Simulation summary

According to PBEsol, elemental gallium in Cmcm, orthorhombic has a volume of the unit cell (4 atoms) of 72.71 Å³.

According to r2SCAN, monoclinic barium bismuth oxide in C2/m, monoclinic has a volume of the unit cell of 332.3 Å³ and a number of atoms in the cell of 20.

According to r²SCANh, titanium tungsten oxide (TiWO₅) in P1̄, triclinic has a volume of the unit cell of 155.5 Å³, a number of atoms in the cell of 14 and a volume per atom of 11.11 Å³.

According to PBEsol, potassium bismuth hafnium oxide (KBiHf₂O₆) in R3, rhombohedral has a volume of the unit cell (hexagonal axes) of 417.1 Å³, a number of formula units Z of 3 and a volume per atom of 13.90 Å³.

At the r2SCAN level, mercury zinc sulfide (Hg₃ZnS₄) in P4̄3m, cubic shows a volume of the unit cell of 193.9 Å³ and a number of formula units Z of 1.

According to HSE06, kesterite Ag₂CdSnS₄ has a volume of the unit cell of 397.4 Å³ and a number of formula units Z of 2.

According to rev-vdW-DF2, Mo2TiSe6 in P-31m has a volume of the unit cell of 185.0 Å³ and a number of formula units Z of 1.

According to PET-OMat-S (machine-learned potential), strontium molybdenum trioxide in Imma, orthorhombic has a volume of the unit cell of 265.7 Å³, a number of atoms in the cell of 20 and a volume per atom of 13.28 Å³.

At the MS1 level, silver lead sulfide (Ag₂PbS₃) in Cmc2₁, orthorhombic shows a volume of the unit cell (24 atoms) of 617.7 Å³.

At the revTPSS level, NbAl2 in Fm-3m shows a volume of the unit cell (12 atoms) of 237.9 Å³.

At the PBEsol level, cobalt bismuth oxide (CoBi₂O₆) in P3̄1m, trigonal shows a volume of the unit cell (Z = 1) of 110.5 Å³.

At the LDA level, Pb4Sn3Se7 in R3m shows a volume of the unit cell (hexagonal axes, 42 atoms) of 1123 Å³.

At the r²SCAN+rVV10 level, Sr₂P₂S₆·10H₂O in P1̄, triclinic shows a volume of the unit cell of 921.6 Å³ and a number of formula units Z of 2.

At the PET-MAD-S 1.6 (machine-learned potential) level, MgZn5O6 in P3m1 shows a volume of the unit cell of 141.6 Å³ and a number of atoms in the cell of 12.

At the OFR2 level, α-zirconium monosilicide shows a volume of the unit cell (8 atoms) of 139.5 Å³.

At the r²SCAN+rVV10 level, BaLa₃Sb₂Te₂ in P4/mmm, tetragonal shows a volume of the unit cell of 289.7 Å³ and a number of atoms in the cell of 8.

According to r2SCAN, Sc8As3PTe4 in R-3m has a volume of the unit cell (hexagonal axes) of 1089 Å³ and a number of atoms in the cell of 48.

According to r2SCAN, Ge7Si6C in R3m has a volume of the unit cell (hexagonal axes) of 838.5 Å³ and a number of formula units Z of 3.

At the WC level, Co₃AlFe₂ intermetallic in P3̄m1, trigonal shows a volume of the unit cell (6 atoms) of 67.52 Å³ and a volume per atom of 11.25 Å³.

According to r²SCAN+D3(BJ)-ATM, C₇H₄BrNS in P2₁, monoclinic has a volume of the unit cell (Z = 2) of 354.6 Å³.

According to PBE, cesium thallium iodide (CsTlI₂) in P3̄m1, trigonal has a volume of the unit cell (4 atoms) of 210.0 Å³.

At the PBEsol level, In3AlAs3Sb in R3m shows a volume of the unit cell (hexagonal axes) of 680.7 Å³ and a number of atoms in the cell of 24.

According to PBE, Sc₃GeB in Pm3̄m, cubic has a volume of the unit cell (Z = 1) of 95.55 Å³.

At the r²SCAN+D3 level, L12 ZrRh₃ in Pm3̄m, cubic shows a volume of the unit cell (4 atoms) of 59.84 Å³.